Simulation summary

| crystal | symmetry | method | remark | result |
|---|---|---|---|---|
| cubic ReRhCoSi | No. 216 | DFT-PBEsol | - | unit cell volume 204.9 Å³; number of formula units Z 4; volume per atom 12.81 Å³ |
| La12Co6Au | Im-3 | DFT (r2SCAN) | - | conventional cell volume (Z = 2) 1030 Å³; volume per atom 27.11 Å³ |
| trigonal Pb3Zr2TiO9 | No. 156 | DFT (r2SCAN) | - | conventional cell volume 208.9 Å³; number of formula units Z 1 |
| trigonal Pb5Si2C | No. 156 | HISS | - | conventional cell volume (8 atoms) 217.7 Å³ |
| zeta′-Au5Sn | - | DFT (r2SCAN) | - | unit cell volume (hexagonal axes, 18 atoms) 331.0 Å³; volume per atom 18.39 Å³ |
| orthorhombic Nd2Al3Si | No. 25 | DFT (r2SCAN) | - | unit cell volume 137.2 Å³; number of atoms in the cell 6 |
| Al4P2AsSb | P-42m | GFN1-xTB (tight binding) | - | conventional cell volume 177.7 Å³; number of atoms in the cell 8 |
| Pb3MgS2Se2 | R3m | PET-OMat-S (machine-learned potential) | - | unit cell volume (hexagonal axes) 627.5 Å³; number of atoms in the cell 24; volume per atom 26.15 Å³ |
| cubic HfW | No. 227 | DFT-PBEsol | - | unit cell volume 283.7 Å³; number of formula units Z 8 |
| triclinic Fe5Ti2WO12 | No. 1 | r²SCAN+U | - | unit-cell volume 216.6 Å³; number of formula units Z 1 |
| tetragonal KRh2S2 | No. 139 | DFT (r2SCAN) | - | cell volume (10 atoms) 199.1 Å³ |
| rhombohedral YScIn2N4 | No. 166 | DFT (LDA) | - | unit cell volume (hexagonal axes, Z = 3) 296.5 Å³ |
| wurtzite MgS | P63mc | PET-OMAD-S (machine-learned potential) | - | unit cell volume 90.14 Å³; number of atoms in the cell 4 |
| B2 ScRu | No. 221 | PET-OMAD-S (machine-learned potential) | - | cell volume 31.68 Å³; number of formula units Z 1 |
| BeMg3S4 | P-43m | BEEF-vdW | - | unit cell volume (Z = 1) 165.9 Å³; volume per atom 20.74 Å³ |
| hexagonal Cu3N | No. 182 | DFT (r2SCAN) | - | unit cell volume (8 atoms) 86.51 Å³ |
| orthorhombic AgInGa6 | No. 25 | DFT (r2SCAN) | - | conventional cell volume 152.6 Å³; number of atoms in the cell 8; volume per atom 19.07 Å³ |
| fcc Fe | Fm-3m | DFT-PBE | not the ground state | cell volume 42.09 Å³; number of atoms in the cell 4 |
| hexagonal Zr6CrSb2 | No. 189 | DFT-PBEsol | - | volume of the unit cell (9 atoms) 187.1 Å³ |
| orthorhombic MgHgSeTe | No. 25 | DFT (LDA) | - | cell volume V 118.0 Å³; number of formula units Z 1; volume per atom 29.49 Å³ |
| tetragonal Sr2Li2CoO2Se2 | No. 139 | DFT-PBEsol | - | unit cell volume 299.6 Å³; number of formula units Z 2 |
| Hg3ZnS2Te2 | P3m1 | SevenNet-l3i5+D3(BJ) (machine-learned potential) | - | unit-cell volume (8 atoms) 228.8 Å³ |
| orthorhombic CsOCN | No. 46 | DFT (r2SCAN) | - | cell volume V (Z = 4) 341.3 Å³ |
| W3Co8Al | R3m | DFT-PBE | - | unit cell volume (hexagonal axes) 433.4 Å³; number of formula units Z 3 |